DFT results

Calculations on Ti2Sn [P63/mmc] (+1.2% shear strain between [1-100] and [0001]) with PBEsol yield a theoretical band gap of 0.00 eV.
With PBEsol, we obtain for trigonal YScAu2Ga2 [P-3m1] a theoretical band gap of 0.00 eV.
Calculations on trigonal TlMgBiI6 [P312] with ωB97X yield a theoretical band gap of 7.08 eV.
Calculations on cubic Cs2TeBr6 (cesium tellurium bromide) [Fm-3m] (on the lattice of Cs2TeI6) with HSE06 yield a theoretical band gap of 3.14 eV.
Calculations on CuWMoO7 [P-1] with HSE06 yield a theoretical band gap of 2.76 eV.
With HISS, we obtain for skutterudite CoAs3 [Im-3] (on the r2SCAN structure) a theoretical band gap of 0.71 eV. Experiment gives CoAs3 (Im-3) a band gap of 0.18 eV (skutterudite, polycrystal, hot-pressed, thermal gap from resistivity).
Calculations on monoclinic ordered NbAs0.5P0.5 [Cm] with PBEsol yield a theoretical band gap of 0.00 eV.
Calculations on Ti3SeS5 [R3] with r²SCAN (remark: doubtful: the gap is so narrow that the bands may be crossed or inverted) yield a theoretical band gap of 0.02 eV.